DFT results

SnZnAcH (#156) | r2SCAN | volume of the conventional unit cell (Z = 1) 86.08 Å³ | volume per atom 21.52 Å³
AgBGeO4 (#82) | PET-OMAD-S (machine-learned potential) | volume of the conventional unit cell 161.3 Å³ | number of atoms in the cell 14
Fe6In2Sn3Pb (Imm2) | PBEsol (remark: not the ground state) | volume of the conventional unit cell 418.8 Å³ | number of atoms in the cell 24 | volume per atom 17.45 Å³
MgRbP (#129) | BLYP | volume of the conventional unit cell (Z = 2) 175.6 Å³ | volume per atom 29.26 Å³
SrSc2SiO6 (Cmc21) | r2SCAN | volume of the conventional unit cell (40 atoms) 510.4 Å³ | volume per atom 12.76 Å³
ZnIrTaMg (#216) | r2SCAN | volume of the conventional unit cell 248.3 Å³ | number of formula units Z 4
NiCo3Mo2 (#187) | PET-OMat-S (machine-learned potential) | volume of the conventional unit cell (Z = 1) 74.98 Å³
Cu2CaGeTe4 (I-4) | PBEsol | volume of the conventional unit cell 479.1 Å³ | number of formula units Z 2
alpha-bismuth selenide | rev-vdW-DF2 | volume of the conventional unit cell (hexagonal axes, Z = 3) 445.8 Å³
Bi4SnCd3Cu4 (#215) | r2SCAN | volume of the conventional unit cell 276.3 Å³ | number of atoms in the cell 12 | volume per atom 23.03 Å³
TmPtScO5 (P3m1) | r2SCAN | volume of the conventional unit cell (8 atoms) 94.64 Å³
TlCaCd4O7H6F5 (#6) | r2SCAN+rVV10 | volume of the conventional unit cell (24 atoms) 275.3 Å³
CuYS2 (#156) | HSE06 | volume of the conventional unit cell (4 atoms) 82.33 Å³
MgPm (#221) | r2SCAN | volume of the conventional unit cell 57.96 Å³ | number of formula units Z 1 | volume per atom 28.98 Å³
Ni4SiGe3 (Pm) | r2SCAN | volume of the conventional unit cell 103.5 Å³ | number of formula units Z 1 | volume per atom 12.94 Å³
IrLaGe3 (#107) | PBEsol | volume of the conventional unit cell (Z = 2) 202.4 Å³ | volume per atom 20.24 Å³
Ta3GaO9 (#15) | HSE06 | volume of the conventional unit cell (52 atoms) 863.2 Å³ | volume per atom 16.60 Å³
CuSrPS4 (#40) | r2SCAN | volume of the conventional unit cell (28 atoms) 623.8 Å³
CaRb2H4 (#139) | PBEsol | volume of the conventional unit cell 287.3 Å³ | number of atoms in the cell 14 | volume per atom 20.52 Å³
PbAl4Pt (#123) | LDA | volume of the conventional unit cell 118.7 Å³ | number of formula units Z 1
Ga5Ti2Ge (#115) | PBEsol | volume of the conventional unit cell (8 atoms) 121.7 Å³
CdSc2Si2 (#127) | PBEsol | volume of the conventional unit cell (Z = 2) 179.5 Å³
BBiO4 (#82) | AM05 | volume of the conventional unit cell 163.9 Å³ | number of atoms in the cell 12 | volume per atom 13.66 Å³
Sn4SSe2Te (#47) | LAK | volume of the conventional unit cell 239.3 Å³ | number of formula units Z 1
YScN2 (#10) | PBEsol | volume of the conventional unit cell 204.1 Å³ | number of atoms in the cell 16
orthorhombic lanthanum indate (#62) | vdW-DF3-opt2 | volume of the conventional unit cell 282.0 Å³ | number of formula units Z 4 | volume per atom 14.10 Å³
TaSr3LiO6 (#167) | PBE | volume of the conventional unit cell (hexagonal axes, 66 atoms) 953.9 Å³
Sc3Y3P2As3Sb (#8) | PBEsol | volume of the conventional unit cell 528.2 Å³ | number of formula units Z 2
Al2Th (#141) | r2SCAN | volume of the conventional unit cell 283.1 Å³ | number of formula units Z 4
Cd2Ti3B4 (#164) | PBEsol | volume of the conventional unit cell (Z = 1) 107.6 Å³ | volume per atom 11.96 Å³
Hg2Mg2Se3Te (#8) | PBE | volume of the conventional unit cell 485.8 Å³ | number of formula units Z 2
InRuO3 (P-1) | r2SCAN | volume of the conventional unit cell 118.0 Å³ | number of formula units Z 2 | volume per atom 11.80 Å³